{"compound": "TaTiSi2", "space_group": "Cmmm", "method": "DFT (PBEsol)", "cell volume [Å³]": 119.6, "number of formula units Z": 2}
{"compound": "Hf2S4BrCl3", "space_group": "P1", "method": "r2SCAN+D3(BJ)", "cell volume (10 atoms) [Å³]": 240.6}